hexagonal perovskite Ba₅Ta₄O₁₅
functional: r²SCAN
cell volume V (24 atoms): 345.1 Å³

V2O5 in P212121
functional: r2SCAN+U
cell volume V (Z = 4): 409.6 Å³

Cu₃Hf₂Nb₂O₁₂ in Pn-3
functional: r2SCAN+U
cell volume V: 441.2 Å³
number of atoms in the cell: 38

BaSrRhH₅ in Imm2
functional: r²SCAN
cell volume V (Z = 2): 240.5 Å³

Ba2AuAs in Fm-3m
functional: r2SCAN+SOC
cell volume V: 507.8 Å³
number of formula units Z: 4

BAs (boron monoarsenide) in P-6m2
functional: LDA
cell volume V: 70.32 Å³
number of atoms in the cell: 4
volume per atom: 17.58 Å³

Ba₂CdSe₂F₂ in P-4m2
functional: r²SCAN
cell volume V (7 atoms): 175.7 Å³

WIr5 in Cmmm
functional: r2SCAN+SOC
cell volume V (Z = 2): 173.2 Å³